DFT results

We ran HSE06 on PdGe in P213 (at 10 GPa) and found that its lowest Γ-point phonon frequency excluding acoustic modes (imaginary reported as negative) is 63.25 cm^-1. When the (100) face of Ge3Y4 in I-43d (Ge termination above 2 Y) is calculated with r2SCAN, the E_vac − EF is 4.16 eV. When Co3Ge in Cmcm is calculated with r2SCAN, the average interband contribution to Im(ε) in the 800–2500 nm range is 32. When the (130) surface of CaSc3O5 in Cmcm is calculated with r2SCAN, the E_vac − EF is 2.31 eV. We ran r2SCAN on FeMoNiRh in I-4m2 and found that its Mo–Fe nearest-neighbor distance is 2.62 Å and its Ni–Rh nearest-neighbor distance is 2.62 Å. When At2Zn in P42/nmc is calculated with r2SCAN+rVV10 shifted to the HSE06 gap, the computed excess of the optical onset over the energy gap is 0.07 eV, the direct absorption edge (α = 10 μm⁻¹) is 3.34 eV, the optical absorption coefficient for vertical transitions at a wavelength of 589 nm is 0.00 per μm and the ideal solar cell efficiency for a 0.5 μm thick absorber with direct absorption only is 16.2 %. When AuCu4Zn5 in P4/mmm is calculated with r2SCAN, the color coordinate L* is 85, the a* (CIELAB colour) is 19, the colour coordinate b* is 19 and the C* is 27. When Pt2Si3Y2 in Cmcm is calculated with r2SCAN, the DOS at the Fermi level is 0.35 per eV per atom. When the (001) surface of GdVO4 in I41/a (5.6 Å film) is calculated with PBEsol, the surface electron affinity χ is 4.17 eV. We ran r2SCAN on CKN7 in P21/c and found that its electron Fröhlich coupling constant is 12.2 and its mean LO phonon frequency ωLO is 21 meV. We ran r2SCAN on BNOSr in P21/c and found that its Sr-projected ⟨ωph⟩ is 142 cm^-1, its B-projected ⟨ωph⟩ is 858 cm^-1, its O-projected ⟨ωph⟩ is 446 cm^-1 and its N-projected ⟨ωph⟩ is 622 cm^-1. When Te3Y2 in Fddd (at 300 K) is calculated with r2SCAN+rVV10, the ω at 50% κph accumulation is 30 cm^-1 and the ω at 90% κph accumulation is 84 cm^-1. When Mg6Sc2Y in P6/mmm is calculated with r2SCAN, the number of electrons in occupied 4d states per Y atom is 2.8, the Y 4d-band center vs. EF (occupied states) is -1.22 eV, the number of electrons in occupied 3d states per Sc atom is 2.0 and the Sc 3d-band center vs. EF (occupied states) is -0.90 eV. When GaNbSb in P4/nmm is calculated with r2SCAN, the average interband contribution to Im(ε) in the 800–2500 nm range is 21. When non-crystalline aluminum strontium oxide (Sr/(Al+Sr) = 0.26) is calculated with r2SCAN+rVV10 (remark: a learned potential made the glass), the optical dielectric constant is 2.80 and the static dielectric constant κ is 10.1. We ran r2SCAN with spin–orbit coupling on n-type carriers in CuOScSe in P4/nmm (remark: The undoped crystal's own electrons and holes change the coefficient by 10 μV/K or more up to 10¹⁸ per cm³ at 900 K, and the second set's often at heavier doping and lower temperature too. Those values hang on the gap, and on giving electrons and holes the same relaxation time. r2SCAN usually makes a gap too narrow) and found that its thermopower at 300 K for a doping level of 1e+18 cm⁻³ is -708 uV/K, its thermopower at 300 K for a doping level of 1e+19 cm⁻³ is -510 uV/K, its thermopower at 300 K for a doping level of 1e+20 cm⁻³ is -312 uV/K and its thermopower at 300 K for a doping level of 1e+21 cm⁻³ is -124 uV/K.